Calculated properties

SiC(110) (F-43m) covered by tetragonal Ba2Nb5O9(001); r2SCAN+rVV10; shortest distance across 1.78 Å; interface dipole -2.15 eV
tetragonal Ga2AsP(100) [zincblende (110)] covered by cubic Co2MnSi(110); r2SCAN+rVV10; shortest distance across 2.19 Å; interface dipole 0.49 eV
hexagonal ZnO(10-10) covered by C49 ZrSi2(010); r2SCAN+rVV10; shortest distance across 1.71 Å; interface dipole 0.757 eV
cubic CdS(110) covered by cubic RhSi(110); r2SCAN+rVV10; shortest distance across 2.15 Å; interface dipole 0.46 eV
zircon-type ZrSiO4(110) covered by tetragonal Zr5Te4(110); r2SCAN+rVV10; shortest distance across 2.17 Å; interface dipole -0.51 eV
tetragonal InGaAs2(100) [zincblende (110)] covered by hexagonal V2AlC(0001); r2SCAN+rVV10; shortest distance across 2.36 Å; interface dipole 0.17 eV
Fm-3m Cu(111) on P-62m NaO(10-10), fit 2; r2SCAN+rVV10; shortest distance across 2.22 Å; interface dipole 3.00 eV
tetragonal InGaSb2(001) [zincblende (100)] covered by chalcopyrite-type CuPN2(101); r2SCAN+rVV10; shortest distance across 1.94 Å
Pmmn RuB2(110) on Ibam SiS2(110); r2SCAN+rVV10; shortest distance across 1.97 Å; interface dipole 1.07 eV
Fddd TiGe2(010) on P63/mmc BN(0001); r2SCAN+rVV10; shortest distance across 3.40 Å; interface dipole 0.41 eV
orthorhombic LaOS(110) covered by hexagonal Ta4AlC3(0001); r2SCAN+rVV10; shortest distance across 2.47 Å; interface dipole 1.17 eV
orthorhombic CrSBr(001) covered by TiSi2(010) (Cmcm); r2SCAN+rVV10; shortest distance across 2.61 Å; interface dipole -1.73 eV
rhombohedral LiRhO2(10-14) covered by hexagonal NbN(10-10); r2SCAN+rVV10; shortest distance across 1.97 Å; interface dipole 1.12 eV
orthorhombic RuAs2(101) covered by tetragonal BaNb7O9(001); r2SCAN+rVV10; shortest distance across 2.46 Å; interface dipole -1.28 eV
cubic NaCl(100) covered by fluorite-type NiSi2(110); r2SCAN+rVV10; shortest distance across 2.86 Å; interface dipole 0.448 eV
β-Mg2V2O7(001) covered by bcc Li(110); r2SCAN+rVV10; shortest distance across 1.80 Å; interface dipole -1.08 eV
rhombohedral ZnGeO3(0001) covered by MAX-phase Ti2AlN(0001); r2SCAN+rVV10; shortest distance across 2.34 Å; interface dipole 2.04 eV
monoclinic Ni3Sn4(100) covered by cubic HfN(100); r2SCAN+rVV10; shortest distance across 1.89 Å; contact potential -2.29 eV
tetragonal Ba2TiSi2O8(100) covered by fcc Pt(111); r2SCAN+rVV10; shortest distance across 2.04 Å; interface dipole 1.94 eV
Fd-3m LaRh2(100) on C2/m As2Te3(001); r2SCAN+rVV10; shortest distance across 2.41 Å; interface dipole -1.22 eV
Pm-3m ScAl3(100) on I41/amd Mg2NF(001); r2SCAN+rVV10; shortest distance across 2.20 Å; interface dipole 1.44 eV
cubic Ge(100) covered by cubic GeTe(100); r2SCAN+rVV10; shortest distance across 2.44 Å; interface dipole 0.03 eV
cubic CdS(100) covered by TaN(11-20) (P-62m); r2SCAN+rVV10; shortest distance across 2.36 Å
trigonal SiO2(01-11) covered by orthorhombic Sc2Te3(001); r2SCAN+rVV10; shortest distance across 1.90 Å